Within PBEsol, BaPbH6 [#166] is found to have a unit cell volume (hexagonal axes) of 313.3 Å³ and a number of formula units Z of 3.

Within LDA, cubic perovskite barium titanate is found to have a unit cell volume (5 atoms) of 61.45 Å³ and a volume per atom of 12.29 Å³.

Within PET-OMat-S (machine-learned potential), chalcopyrite copper gallium sulfide [#122] is found to have a unit cell volume of 305.7 Å³, a number of formula units Z of 4 and a volume per atom of 19.11 Å³.

SnGe [#216] was studied in PET-OMAD-S (machine-learned potential), where its unit cell volume equals 228.1 Å³ and its number of formula units Z equals 4.

Within HSE06, La3FeGe [#99] is found to have a unit cell volume of 137.4 Å³, a number of atoms in the cell of 5 and a volume per atom of 27.48 Å³.

Rb2KMgF6 [#87] was studied in r2SCAN, where its unit cell volume (Z = 2) equals 351.0 Å³.

Ni5S7O [#8] was studied in PBEsol, where its unit cell volume equals 372.7 Å³ and its number of atoms in the cell equals 26.

Within r2SCAN+D3(BJ)-ATM+SOC, WMoSi2 [#44] is found to have a unit cell volume of 117.4 Å³ and a number of formula units Z of 2.

Li2ReCl6 [#58] was studied in r2SCAN, where its unit cell volume equals 392.9 Å³ and its number of atoms in the cell equals 18.

Within r2SCAN, Na5VO4(SO4) [#4] is found to have a unit cell volume (30 atoms) of 443.7 Å³ and a volume per atom of 14.79 Å³.

aluminum phosphide [#36] was studied in PET-OMAD-S (machine-learned potential), where its unit cell volume equals 163.8 Å³, its number of formula units Z equals 4 and its volume per atom equals 20.48 Å³.

Pt5AlSb [#123] was studied in r2SCAN, where its unit cell volume (7 atoms) equals 116.8 Å³.

Within r2SCAN+rVV10, Rb2PdSe16 [#117] is found to have a unit cell volume (Z = 2) of 1106 Å³ and a volume per atom of 29.11 Å³.

Within r2SCAN+rVV10, B2 ruthenium aluminide [#221] is found to have a unit cell volume (2 atoms) of 26.45 Å³.

Within LDA, PbCd4Te4Se [#44] is found to have a unit cell volume (Z = 2) of 685.5 Å³.

MgRu2Te5 [#29] was studied in r2SCAN+rVV10, where its unit cell volume equals 762.2 Å³ and its number of atoms in the cell equals 32.

NaCdF3 [#163] was studied in r2SCAN, where its unit cell volume (20 atoms) equals 296.6 Å³ and its volume per atom equals 14.83 Å³.

Within r2SCAN+rVV10, LaMnSbO [#129] is found to have a unit cell volume (8 atoms) of 170.3 Å³.

ScSbS2 [P1] was studied in PET-MAD-S 1.6 (machine-learned potential) (remark: doubtful), where its unit cell volume equals 202.9 Å³, its number of atoms in the cell equals 8 and its volume per atom equals 25.36 Å³.

Within PET-OMat-S (machine-learned potential), Co2ZrSi2 [#139] is found to have a unit cell volume of 135.6 Å³ and a number of formula units Z of 2.

Within CHGNet 0.3.0 (machine-learned potential), yttrium monotelluride [#129] (remark: doubtful) is found to have a unit cell volume of 117.1 Å³ and a number of atoms in the cell of 4.

Within rev-vdW-DF2, Y2Te2S [#166] is found to have a unit cell volume (hexagonal axes, 15 atoms) of 446.7 Å³ and a volume per atom of 29.78 Å³.

Within r2SCAN, Mg2CdO3 [#47] is found to have a unit cell volume (12 atoms) of 129.7 Å³.

ZnRh2Pt [#139] was studied in AM05, where its unit cell volume equals 109.6 Å³ and its number of atoms in the cell equals 8.